DFT results

## Mg$_{2}$ZnCdO$_{4}$ [P-1]
SevenNet-0 (machine-learned potential) results
energy of formation: -1.9 eV/atom